When W2InAgO8 (P2/c) is calculated with r2SCAN meta-GGA, the elastic stiffness constant C46 is -10.1 GPa. When ScPd2Sb (I4/mmm) is calculated with DFT-LDA, the mean atomic volume is 16.8 A^3/atom. We ran r2SCAN with HSE06 band edges on a hafnium-site vacancy in Bi2PdRuHf2 (I-42d) (remark: further charges may be stable) and found that its E(-1/-2) - E_VBM is 0.22 eV, its E_CBM - E(-1/-2) is 0.33 eV, its E(-2/-3) - E_VBM is 0.34 eV, its E_CBM - E(-2/-3) is 0.21 eV, its E(-3/-4) - E_VBM is 0.50 eV and its E_CBM - E(-3/-4) is 0.05 eV. When WZnN2 (P6_3mc) is calculated with r2SCAN meta-GGA, the mean atomic volume is 10.6 A^3/atom. When mercury replacing aluminum in ordered Ga0.75Al0.25P0.25As0.75 (Pmm2) (1 in 4) is calculated with r2SCAN meta-GGA (remark: doubtful), the energy of substitution is 2.19 eV. We ran r2SCAN meta-GGA on Bi6MoO12 (R-3) and found that its static k value is 77.4. We ran r2SCAN meta-GGA on Ru2YGe2 (103) (I4/mmm) (Ru termination above Ge) and found that its work function Φ is 4.25 eV. We ran r2SCAN meta-GGA on Ti3TaAl2C2 (P3m1) and found that its ρ(300 K) is 20.0 μΩ·cm. When MgPt6In (P4/mmm) is calculated with r2SCAN meta-GGA, the reflectance at 450 nm is 63 %, the reflectance at 550 nm is 69 %, the reflectance at 633 nm is 59 % and the reflectance at 650 nm is 58 %. We ran r2SCAN with HSE06 band edges on LuZr on amorphous SiO2 (remark: a learned potential made the glass; doubtful) and found that its p-type barrier height is 5.908 eV. When USrTlBr6 (P-31c) is calculated with r2SCAN+U, the avg. Bader vol. (Tl) is 35.1 Å3, the avg. Bader vol. (Sr) is 19.9 Å3, the avg. Bader vol. (U) is 23.0 Å3 and the avg. Bader vol. (Br) is 45.1 Å3. We ran r2SCAN+rVV10 on NpAuBa2S5 (Cmc2_1) and found that its Au–S nearest-neighbor distance is 2.38 angstrom, its Np–S nearest-neighbor distance is 2.60 angstrom and its Ba–S nearest-neighbor distance is 3.07 angstrom. When LaCsO2 (R-3m) is calculated with r2SCAN meta-GGA, the average electron effective mass is 0.55 m0. When AsTeF (P-1) is calculated with r2SCAN+rVV10, the theoretical smallest direct gap is 0.67 eV. We ran HSE06 + spin-orbit coupling on InxGa1−xAs (x = 0.125)/Al0.0625Ga0.9375As0.8125P0.1875, (001) orientation, at the in-plane lattice constant of GaAs and found that its conduction band lineup (Al0.0625Ga0.9375As0.8125P0.1875 measured from In0.125Ga0.875As) is 0.284 eV, its valence band lineup (In0.125Ga0.875As measured from Al0.0625Ga0.9375As0.8125P0.1875) is 0.151 eV, its theoretical band gap of In0.125Ga0.875As is 1.09 eV and its theoretical band gap of Al0.0625Ga0.9375As0.8125P0.1875 is 1.52 eV. We ran rVV10 on ordered MoS0.5Se0.5Te (R3m) and found that its formation energy from the elements is -0.44 eV/atom.